Simulation summary

Q: What does r²SCAN give for MnNiTaTi (F-43m, #216) (biaxially strained by -1% in the (001) plane)?
A: The lowest ω_opt(Γ) (< 0 if imaginary) is 172.8 cm-1.

Q: What does r²SCAN give for As6Ga5In (P31m, #157) (under uniaxial strain of -1.5% in the [11-20] direction)?
A: The lowest ω_opt(Γ) (< 0 if imaginary) is 55.87 cm-1.

Q: What does rVV10 give for orthorhombic Bi2S3?
A: The lowest ω_opt(Γ) (< 0 if imaginary) is 16.64 cm-1.

Q: What does HSE06 give for Al6AsGaP6 (R3m, #160)?
A: The lowest ω_opt(Γ) (< 0 if imaginary) is 49.66 cm-1.

Q: What does PBEsol give for AgBaGaZn2 (Imm2, #44) (under 2 GPa)?
A: The lowest ω_opt(Γ) (< 0 if imaginary) is 36.47 cm-1.

Q: What does HSE06 give for L12 PtPd3 (Pm-3m) (-3% biaxial strain in the (001) plane, other dimensions held)?
A: The lowest ω_opt(Γ) (< 0 if imaginary) is 149.8 cm-1.

Task: estimate the HSE06 result for AlN2Sc (P4/nmm, #129) (under 4.5 GPa).
Answer: lowest ω_opt(Γ) (< 0 if imaginary) 153.5 cm-1

Task: estimate the PBEsol result for O2Si (Ibam, #72).
Answer: lowest ω_opt(Γ) (< 0 if imaginary) -41.21 cm-1, orientationally averaged electronic relative permittivity ε_r,∞ 2.423 and n_∞ (orientational average) 1.556
Experimentally, O2Si (amorphous) has a refractive index of 1.45 (infrared). Experimentally, O2Si (phase not stated) has an electronic permittivity of 2.3 (square of refractive index).

Task: estimate the SOGGA result for H2KP (Imm2, #44).
Answer: lowest ω_opt(Γ) (< 0 if imaginary) 105.3 cm-1

Q: What does PBEsol give for CoCr2 (Fd-3m, #227) (biaxially strained by -1% in the (111) plane)?
A: The lowest ω_opt(Γ) (< 0 if imaginary) is 140.1 cm-1.

Task: estimate the BEEF-vdW result for AlLiPdSc (I-4m2, #119).
Answer: lowest ω_opt(Γ) (< 0 if imaginary) 160.0 cm-1

Q: What does r²SCAN give for CaNi2InZn2 (P-3m1) (on the lattice of CaNi2AgZn2)?
A: The lowest ω_opt(Γ) (< 0 if imaginary) is 103.5 cm-1.